Calculations on O-site Cl in C11H10O3 (P21) (site 2a at 0.13 0.5 0.02, in equilibrium with the phases into which the crystal would decompose) with r2SCAN+rVV10 with HSE06 band edges yield a formation energy at the VBM for charge state +1 of -0.03 eV, a formation energy at the VBM for charge state 0 of 0.37 eV and a formation energy at the VBM for charge state -1 of 2.89 eV.

Calculations on Te-site F in InGeTe3 (P-31m) (in the growth that favours it most) with r2SCAN+rVV10 with HSE06 band edges yield a formation energy at the VBM for charge state +1 of 0.40 eV and a formation energy at the VBM for charge state -1 of 1.65 eV.

Calculations on Al-site Ni in BaAl2Te4 (P4/nbm) (site 2c at 0.75 0.25 0, in the growth that favours it most) with r2SCAN+rVV10 with HSE06 band edges yield a formation energy at the VBM for charge state +3 of 1.99 eV, a formation energy at the VBM for charge state +2 of 1.38 eV, a formation energy at the VBM for charge state +1 of 1.00 eV, a formation energy at the VBM for charge state 0 of 1.28 eV, a formation energy at the VBM for charge state -1 of 2.33 eV and a formation energy at the VBM for charge state -2 of 4.68 eV.

With r2SCAN with HSE06 band edges, we obtain for a Sr antisite on the Ca site in SrCaO2 (I41/amd) (in the growth that favours it most) a formation energy at the VBM for charge state 0 of -0.01 eV.

Calculations on K on Ba's site in Ba2TiO4 (P21/c) (site 4e at 0.31 0.16 0.07, in the growth that favours it most) with r2SCAN with HSE06 band edges yield a formation energy at the VBM for charge state 0 of 1.17 eV and a formation energy at the VBM for charge state -1 of 2.26 eV.

Calculations on K vacancy in K2HfH6 (P-62m) (in equilibrium with the phases into which the crystal would decompose) with r2SCAN with HSE06 band edges (remark: further charges may be stable) yield a formation energy at the VBM for charge state 0 of 2.99 eV and a formation energy at the VBM for charge state -1 of 4.41 eV.

With r2SCAN with HSE06 band edges, we obtain for Sb on Ge's site in Be2GeSiAs4 (I-4) (in the growth that favours it most) a formation energy at the VBM for charge state +1 of 0.24 eV and a formation energy at the VBM for charge state 0 of 1.44 eV.

Calculations on Al on Cu's site in Cu2Al2Te3Se (C2) (in the growth that favours it most) with r2SCAN+rVV10 with HSE06 band edges (remark: further charges may be stable) yield a formation energy at the VBM for charge state +2 of 0.23 eV, a formation energy at the VBM for charge state +1 of 1.61 eV and a formation energy at the VBM for charge state 0 of 2.75 eV.